Computed values

With SevenNet-l3i5 (machine-learned potential), we obtain for HfZrTi2Si4 (space group Pm) a conventional cell volume of 130.3 Å³, a number of formula units Z of 1 and a volume per atom of 16.28 Å³.
With r2SCAN meta-GGA, we obtain for GaAl2N3 (space group P63mc) a conventional cell volume (12 atoms) of 128.8 Å³ and a volume per atom of 10.73 Å³.